DFT results

r²SCAN run on orthorhombic GaNiPt (space group Pnma, No. 62) finished: formation energy = -0.48 eV/atom
r²SCAN+rVV10 run on GeV3OS4 (space group P-1) finished: volume = 16.5 Å³/atom
r²SCAN run on NbO(PO4) (space group P4/n), at 600 K finished: cubic forces at classical thermal displacements percent of harmonic = 18, four phonon percent of heat carrying phonons scattering = 24, tunnelling percent of conductivity = 9
r²SCAN run on monoclinic CuLaMnSe3 (space group P21/m, No. 11) finished: quadrupole coupling size (Cu) = 5.31 MHz, highest NQR line (Cu) = 2.67 MHz, field gradient Vzz (Mn) = -1.74 ×10²¹ V/m², field gradient's asymmetry (Mn) = 0.29, quadrupole coupling size (Mn) = 13.9 MHz, highest NQR line (Mn) = 4.09 MHz
HSE run on rhombohedral Al2MgO4 (space group R3m, No. 160) finished: theoretical least direct gap = 6.49 eV, theoretical band gap with spin-orbit coupling = 6.48 eV
r²SCAN + SOC run on tetragonal FeVZn (space group I4mm, No. 107) finished: orbital moments (spins along c, V) = -0.025 μB, orbital moments (spins along a, V) = -0.027 μB
r²SCAN run on tetragonal CrPt6Sc (space group P4/mmm, No. 123) finished: states at Fermi level with spin-orbit coupling = 1.02 per eV per atom, cohesive energy with spin-orbit coupling = 5.48 eV/atom
r²SCAN run on monoclinic Au8Pd2Pt (space group C2/m, No. 12) finished: plasma frequency = 5.86 eV, rms Fermi velocity = 9.05 ×10⁵ m/s, resistivity times mean free path = 13.8 ×10⁻¹⁶ Ω m², lowest plasma frequency = 5.44 eV, highest plasma frequency = 6.51 eV, resistivity times mean free path along best axis = 11.7 ×10⁻¹⁶ Ω m²
r²SCAN run on monoclinic C2Ca2Ni (space group C2/c, No. 15) finished: absorption of a small sphere in water (400 to 700 nm) = 19 μm²/μm³, absorption of a small sphere in water (700 to 1350 nm) = 12 μm²/μm³
r²SCAN+rVV10 run on Ca2AcSnN (space group P4/mmm) finished: sunlight absorbed by an opaque piece = 64 %, daylight through a 10 nm film = 40 %, width of hyperbolic range = 0.00 eV, mean interband ε2 from 800 to 2500 nm = 8.7
r²SCAN+rVV10 run on monoclinic ordered Sn3AsTe0.5Se1.5 (space group C2/m, No. 12) finished: nearest neighbours (Sn–As) = 2.87 Å, nearest neighbours (Sn–Se) = 2.87 Å, nearest neighbours (Sn–Te) = 3.05 Å
HSE06 + SOC run on trigonal F2O6P2Te (space group P-3, No. 147), hole-type charge carriers finished: highest power factor over relaxation time (300 K) = 6.8 ×10¹⁰ W/(m K² s), highest power factor over relaxation time (600 K) = 15 ×10¹⁰ W/(m K² s), highest power factor over relaxation time (900 K) = 18 ×10¹⁰ W/(m K² s)
r²SCAN run on (010)-oriented orthorhombic Ba2In2O5 surface (space group Pmm2, No. 25), terminated by a half-occupied layer of InO, with O beneath finished: outer atoms move out from slab middle (In) = -0.05 Å, outer atoms move out from slab middle (O) = 0.27 Å
r²SCAN+rVV10 with HSE06 band edges run on GeBi2Te4/Cu2WS4 bilayer (remark: this method failed a lab check: barrier for holes) finished: hole barrier from the lower sheet into the upper = -0.939 eV
AM05 run on cubic Cd2La (space group Fd-3m, No. 227) finished: volume = 25.1 Å³/atom
r²SCAN with HSE06 band edges run on AlGaN2(10-10) covered by MgEr (remark: this method failed its lab check; 4f levels left out) finished: electron barrier = 1.46 eV, hole barrier = 2.72 eV
r²SCAN+rVV10 run on orthorhombic Ag2CrTe4 (space group Imma, No. 74) finished: shear modulus = 10.5 GPa, Young's modulus = 29.8 GPa, Poisson ratio = 0.41, density = 6.72 g/cm³, hydrostatic bulk modulus = 55.3 GPa, universal anisotropy index = 0.43
PBEsol on HSE06 bands run on InS (space group Pnnm), electrons finished: drift mobility at 300 K (a) = 56 cm²/(V s), drift mobility at 300 K (b) = 160 cm²/(V s), drift mobility at 300 K (c) = 88 cm²/(V s)
r²SCAN+rVV10 run on monoclinic Dy2K3PrS6 (space group C2/m, No. 12) finished: formation energy = -2.18 eV/atom
r²SCAN run on trigonal BaHfO6Ru (space group P312, No. 149) finished: net magnetic moment = 0.22 μB/atom
r²SCAN run on tetragonal AgBa2O6Rh (space group I4/m, No. 87) finished: volume = 14.2 Å³/atom
r²SCAN run on hexagonal HgNZr2 (space group P63/mmc, No. 194) finished: density = 9.54 g/cm³, energy above competing phases = -32 meV/atom, cohesive energy = 5.30 eV/atom, states at Fermi level = 0.34 per eV per atom
r²SCAN run on orthorhombic Al10LaRu2 (space group Cmcm, No. 63), Ru-99 Moessbauer spectrometry finished: isomer shift against Ru metal (Ru) = -0.35 mm/s, quadrupole coupling (Ru) = 0.21 mm/s, field gradient Vzz (Ru) = 2.75 ×10²¹ V/m², field gradient's asymmetry (Ru) = 0.48
r²SCAN run on Na2ReO3 (space group P63/mcm) finished: vibrational free energy (50 K) = 58 meV/atom, vibrational free energy (100 K) = 56 meV/atom, vibrational free energy (200 K) = 45 meV/atom, vibrational free energy (298 K) = 25 meV/atom, vibrational free energy (600 K) = -74 meV/atom, vibrational free energy (1000 K) = -261 meV/atom